DFT results

- calcium silver indium chloride CaAg2InCl8 (space group P2/m): r²SCAN+rVV10 magnetization M 0.0 Bohr magnetons per atom
- FeAs2 (space group Pnnm), O on As's site: r²SCAN with HSE06 band edges (+/0) defect level above the top of the valence band 0.92 eV, (+/0) defect level below the bottom of the conduction band 0.39 eV
- intermetallic ScTaRu (space group Cmcm): r²SCAN density of states at the Fermi level with spin-orbit coupling 0.82 per eV per atom, cohesive energy including spin-orbit coupling 6.30 eV atom⁻¹
- Ba3Al2HfO8 (space group P-3m1): r²SCAN shear modulus μ 61.9 GPa, modulus of elasticity 157 GPa, transverse contraction ratio 0.27, mass density 6.05 g/cm^3, inverse volume compressibility 112 GPa, Ranganathan–Ostoja-Starzewski anisotropy index 0.81
- ordered BeTe0.6Se0.4 (space group I-4m2): r²SCAN centre wavenumber of the strongest Raman band 479 cm⁻¹, Raman peak area percent (strongest line) 46, scattering efficiency of the strongest Raman line 290 ×10⁻⁹ per cm per sr, Raman scattering efficiency dS/dΩ summed over all modes 630 ×10⁻⁹ per cm per sr, average ion-clamped dielectric constant 6.42
- calcium zinc gallium silicide CaZn2GaSi (space group I-4m2): r²SCAN lightness (L*) 81, a* 3, CIE 1976 b* coordinate 3, C* 5
- gallium niobium vanadium oxide GaNbVO6 (space group P4_2nm): r²SCAN+U shifted to the HSE06 gap long-wavelength refractive index 2.32, high-frequency relative permittivity 5.39, refractive index at a wavelength of 589 nm 2.42, long-wavelength Δn 0.047, double refraction for 589 nm light 0.044, ν_d 18
- C12H32Br2CuO10 (space group P-1): HSE maximum absolute local magnetic moment on Cu (atomic-sphere integration) 0.67 μB
- intermetallic TiTa5Nb2 (space group I4/mmm): r²SCAN principal component of the electric field gradient at the niobium site 2.08 ×10²¹ V/m², quadrupole asymmetry parameter for niobium 0.25, Nb NQCC (absolute value) 16.1 MHz, highest ν_NQR(Nb) 2.67 MHz
- intermetallic Cs5InPb8 (space group R-3m): r²SCAN number of 6s electrons per lead atom in filled states 1.7, barycentre of the filled part of the Pb 6s band referenced to the valence band edge E_v -7.92 eV, number of 6p electrons per lead atom in filled states 2.6, barycentre of the filled part of the Pb 6p band referenced to the valence band edge E_v -1.54 eV
- Ba2ZnBi2(010)/rhombohedral Ga2O3(01-12) junction: r²SCAN+rVV10 work of separation 1.20 J/m2, shortest interatomic distance across the interface 2.58 Å, interface dipole (ID) -1.40 eV
- vanadium molybdenum gallium carbide VMoGaC (space group P-3m1): r²SCAN absorption cross section per unit volume of a small sphere in water from 400 to 700 nm 12 μm²/μm³, absorption cross section per unit volume of a small sphere in water from 700 to 1350 nm 5.0 μm²/μm³
- intermetallic TaNb12Bi3 (space group Pmmm): r²SCAN ε″ (interband, 3 eV) 20, ε″ (interband, 5 eV) 11
- B20 iron monosilicide, at p = 4 GPa: r²SCAN volume per atom 11 Å³/atom
- MoS2/PtSe2 vdW heterojunction: r²SCAN+rVV10 with HSE06 band edges ΔE_c (MoS2 relative to PtSe2) -0.0315 eV
- AsCu2NiO6 (space group C2/c): r²SCAN+U calculated electronic band gap 1.2 eV